{"formula": "AuSnTe", "sg": "Pmn21", "xc": "r2SCAN+rVV10", "DOS at E_F with SOC [per eV per atom]": 0.44}
{"formula": "Hf2Ni3", "sg": "I4/mmm", "xc": "DFT-r2SCAN", "DOS at E_F with SOC [per eV per atom]": 0.47, "cohesive energy E_c including the spin-orbit interaction [eV atom⁻¹]": 5.58}
{"formula": "ScRuIrGa", "sg": "F-43m", "xc": "DFT-r2SCAN", "DOS at E_F with SOC [per eV per atom]": 0.70}
{"formula": "MgSnN", "sg": "C2/m", "xc": "r2SCAN+rVV10", "DOS at E_F with SOC [per eV per atom]": 0.17}
{"formula": "W5Ge3", "sg": "I4/mcm", "xc": "DFT-r2SCAN", "DOS at E_F with SOC [per eV per atom]": 0.50}
{"formula": "Ba3SnP3", "sg": "Pnma", "xc": "r2SCAN+rVV10", "DOS at E_F with SOC [per eV per atom]": 0.07}
{"formula": "VFeIr6", "sg": "P4/mmm", "xc": "DFT-r2SCAN", "DOS at E_F with SOC [per eV per atom]": 0.84, "cohesive energy E_c including the spin-orbit interaction [eV atom⁻¹]": 6.27}
{"formula": "Zr6CuSn2", "sg": "P-62m", "xc": "DFT-r2SCAN", "DOS at E_F with SOC [per eV per atom]": 0.86}
{"formula": "PtAlCrO6", "sg": "P4_2nm", "xc": "DFT-r2SCAN", "DOS at E_F with SOC [per eV per atom]": 0.10, "cohesive energy E_c including the spin-orbit interaction [eV atom⁻¹]": 5.11}
{"formula": "Ca2CuAu", "sg": "P2_1/m", "xc": "DFT-r2SCAN", "DOS at E_F with SOC [per eV per atom]": 0.55}
{"formula": "monoclinic Cu6Sn5", "xc": "DFT-r2SCAN", "DOS at E_F with SOC [per eV per atom]": 0.31}
{"formula": "CoIr4", "sg": "I4/m", "xc": "DFT-r2SCAN", "DOS at E_F with SOC [per eV per atom]": 0.81, "cohesive energy E_c including the spin-orbit interaction [eV atom⁻¹]": 6.04}
{"formula": "BaSrSb3", "sg": "Pnna", "xc": "r2SCAN+rVV10", "DOS at E_F with SOC [per eV per atom]": 0.30}
{"formula": "ZrTiTe", "sg": "Pnma", "xc": "DFT-r2SCAN", "DOS at E_F with SOC [per eV per atom]": 0.42}
{"formula": "Sc4HfNi5", "sg": "P4/mmm", "xc": "DFT-r2SCAN", "DOS at E_F with SOC [per eV per atom]": 0.69, "cohesive energy E_c including the spin-orbit interaction [eV atom⁻¹]": 4.95}
{"formula": "Au5Sn2Sb2", "sg": "C2/m", "xc": "r2SCAN+rVV10", "DOS at E_F with SOC [per eV per atom]": 0.36}
{"formula": "NiPt2Cu4", "sg": "P1", "xc": "DFT-r2SCAN", "DOS at E_F with SOC [per eV per atom]": 0.63, "cohesive energy E_c including the spin-orbit interaction [eV atom⁻¹]": 4.41}
{"formula": "BiTi4N2S", "sg": "P-6m2", "xc": "DFT-r2SCAN", "DOS at E_F with SOC [per eV per atom]": 0.48}
{"formula": "CrPaSb2O8", "sg": "Cmmm", "xc": "r2SCAN+U", "DOS at E_F with SOC [per eV per atom]": 0.09}
{"formula": "YbPd2SiP", "sg": "I4mm", "xc": "DFT-r2SCAN", "DOS at E_F with SOC [per eV per atom]": 1.12}
{"formula": "IrInGa", "sg": "Pnma", "xc": "DFT-r2SCAN", "DOS at E_F with SOC [per eV per atom]": 0.28}
{"formula": "Sr2Pt6GeP", "sg": "Pmmn", "xc": "DFT-r2SCAN", "DOS at E_F with SOC [per eV per atom]": 0.43}
{"formula": "Sc2AuAl2", "sg": "P4/mbm", "xc": "DFT-r2SCAN", "DOS at E_F with SOC [per eV per atom]": 0.64}
{"formula": "Ta4RuC2", "sg": "Cmcm", "xc": "DFT-r2SCAN", "DOS at E_F with SOC [per eV per atom]": 0.42, "cohesive energy E_c including the spin-orbit interaction [eV atom⁻¹]": 7.91}